{"formula": "Zn₂NF (zinc nitride fluoride)", "sg": "Pna2₁", "case": "free carriers (electrons)", "xc": "HSE06+SOC", "peak τ-scaled power factor σS²/τ at 300 K [×10¹⁰ W/(m K² s)]": 2.6, "peak τ-scaled power factor σS²/τ at 600 K [×10¹⁰ W/(m K² s)]": 7.2, "peak τ-scaled power factor σS²/τ at 900 K [×10¹⁰ W/(m K² s)]": 13}
{"formula": "sodium molybdenum fluoride (Na₃MoF₇)", "sg": "Cm", "xc": "r²SCAN+U", "electron density-of-states effective mass [m₀]": 5.2, "conduction band effective density of states Nc at 300 K [cm⁻³]": 3e+20, "ΔE to next CB (same spin) [eV]": 1.09, "energy distance to the bottom of the conduction band of opposite spin [eV]": 0.81, "mh* [m₀]": 30, "mh* (DOS) [m₀]": 19}
{"formula": "Mn₃B₇O₁₃F boracite", "xc": "r²SCAN+U and HSE06", "elastic modulus c11 [GPa]": 282, "elastic modulus c12 [GPa]": 101, "elastic modulus c13 [GPa]": 78.9, "elastic modulus c33 [GPa]": 199, "elastic modulus c44 [GPa]": 82.7, "elastic modulus c14 [GPa]": -11.0}
{"formula": "La5Pd2Pt5", "sg": "C2/m", "xc": "DFT (r2SCAN)", "calculated bandgap [eV]": 0.00}
{"formula": "magnesium cadmium tin arsenide (MgCdSn₂As₄)", "sg": "I4̄", "case": "vacant Sn site, Wyckoff 2d, x = 0, y = 0.5, z = 0.75, most favourable chemical potentials for this defect", "xc": "r²SCAN+rVV10 with HSE06 band edges", "formation energy for EF in the middle of the band gap [eV]": 1.83}
{"formula": "orthorhombic CaTiO₃ (100)/rhombohedral BiAlO₃ (112̄0)", "xc": "r²SCAN+rVV10 with HSE06 band edges", "valence-band edge of the film above that of the substrate [eV]": -0.533}
{"formula": "zinc manganese tin oxide (ZnMnSnO₄)", "sg": "P4₁22", "xc": "hybrid DFT (HSE06)", "electronic part of the relative permittivity (εel)": 3.82, "refractive index n": 1.96, "birefringence Δn": 0.002, "electronic zero-frequency reflectivity R(0)": 0.105, "electronic polarizability [Å³ per formula unit]": 9.82}
{"formula": "Sr₂ZrGeO₆", "sg": "Fm3̄m", "xc": "DFT (r2SCAN)", "me* [m₀]": 1.20}
{"formula": "Ba₂BiAt", "sg": "R3̄m", "xc": "r²SCAN+rVV10", "electric field gradient Vzz at Ba [×10²¹ V/m²]": 3.71, "Ba quadrupolar asymmetry parameter ηQ": 0.00, "magnitude of the Ba quadrupole coupling constant [MHz]": 21.2, "highest zero-field quadrupole resonance frequency of the Ba nuclei [MHz]": 10.6, "electric field gradient Vzz at Bi [×10²¹ V/m²]": 11.0, "Bi quadrupolar asymmetry parameter ηQ": 0.00}
{"formula": "La3VSi6O18", "sg": "P1", "xc": "hybrid DFT (HSE06)", "calculated smallest valence-to-conduction band separation at the same k-point [eV]": 3.59}
{"formula": "Ba₂SmSbO₆", "sg": "Fm3̄m", "case": "p-type transport", "xc": "hybrid DFT (HSE06)", "absolute Seebeck coefficient S(T = 900 K) at doping level N = 1e+18 cm⁻³ [μV K⁻¹]": 857, "absolute Seebeck coefficient S(T = 900 K) at doping level N = 1e+19 cm⁻³ [μV K⁻¹]": 659, "absolute Seebeck coefficient S(T = 900 K) at doping level N = 1e+20 cm⁻³ [μV K⁻¹]": 460, "absolute Seebeck coefficient S(T = 900 K) at doping level N = 1e+21 cm⁻³ [μV K⁻¹]": 263}
{"formula": "SrSiVBiO₈", "sg": "P3", "xc": "WC", "remark": "doubtful: the cell and its end members may not have kept one structure", "enthalpy of mixing ΔH_mix from the P3̄ end members SrSiV₂O₈ and SrSiBi₂O₈ [meV atom⁻¹]": 32.97}
{"formula": "B2 FeCo", "sg": "Pm3̄m", "xc": "PBEsol+DMFT at 600 K with a fixed double counting", "relative DMFT spectral weight of the magnetic ions at the poorer gap edge (taken as 0 for no gap or a gap set by a wide band) [%]": 0.00}
{"formula": "sodium thallium plutonium iodide (Na₂TlPuI₆)", "sg": "R3", "xc": "r²SCAN+rVV10", "energy above the convex hull [meV atom⁻¹]": 28, "atomization energy per atom [eV per atom]": 2.97, "theoretical density [g/cc]": 5.10, "spin-orbit-corrected formation energy per atom [eV per atom]": -1.231}
{"formula": "intermetallic HfNbCu₂", "sg": "C2", "xc": "DFT (r2SCAN)", "calculated bandgap [eV]": 0.00}
{"formula": "Cu2MgSiSe2S2", "sg": "Fmm2", "case": "P on Si's site", "xc": "r²SCAN with HSE06 band edges", "number of unpaired spins in charge state +1": 0.00, "number of unpaired spins in charge state 0": 1, "number of unpaired spins in charge state -1": 0.00}
{"formula": "ZrOS", "sg": "P213", "xc": "r²SCAN shifted to the HSE06 gap", "refractive index extrapolated to infinite wavelength": 2.56, "electronic part of the relative permittivity (εel)": 6.55, "index of refraction n for 589 nm light": 2.68, "Vd": 18, "direct absorption onset at α = 1 μm⁻¹ [eV]": 4.24, "calculated offset of the absorption onset above the band gap [eV]": 0.70}
{"formula": "Ag₂CuAsS₄", "sg": "I4̄", "xc": "DFT (r2SCAN)", "calculated bandgap [eV]": 0.59}
{"formula": "Ba3Cu2O5", "sg": "Immm", "case": "(001) surface, ending in BaO over CuO, from the bulk band edges", "xc": "hybrid DFT (HSE06)", "surface IP [eV]": 3.26}
{"formula": "intermetallic MoNi₉Ga₂", "sg": "P4/mmm", "xc": "DFT (r2SCAN)", "unscreened Drude ħω_p [eV]": 2.29, "unscreened plasma energy (minimum over polarisation directions) [eV]": 1.74, "energy of the lowest-lying plasmon [eV]": 16.41, "quasi-static Q_LSPR (−ε1/ε2) at 633 nm": 0.27, "total solar absorptance of an opaque surface [%]": 33, "luminous transmittance of a 10 nm thick film [%]": 15}
{"formula": "intermetallic YCuAgAl", "sg": "F4̄3m", "xc": "DFT (r2SCAN)", "Y 4d electron count per atom (filled states)": 2.5, "band center ε_4d − EF of occupied Y states [eV]": -2.34, "Cu 3d electron count per atom (filled states)": 9.7, "band center ε_3d − EF of occupied Cu states [eV]": -2.95, "Ag 4d electron count per atom (filled states)": 9.7, "band center ε_4d − EF of occupied Ag states [eV]": -5.47}
{"formula": "intermetallic CoNi₂Zn", "sg": "R3̄m", "xc": "hybrid DFT (HSE06)", "electronic DOS in a window of about ±0.2 eV centered on the Fermi energy [states/eV per atom]": 0.492, "near-EF spin polarization [%]": -54.21, "largest local spin magnetic moment μ_spin [μ_B]": 2.090}
{"formula": "Y₂Au₂GeSi", "sg": "P6̄m2", "xc": "hybrid DFT (HSE06)", "calculated bandgap [eV]": 0.00}
{"formula": "WSi₂N₄/WTe₂ vdW heterojunction", "xc": "r²SCAN+rVV10", "Eb [meV/Å²]": 19.2, "interlayer distance d [angstrom]": 3.62, "interfacial dipole shift [eV]": -0.136}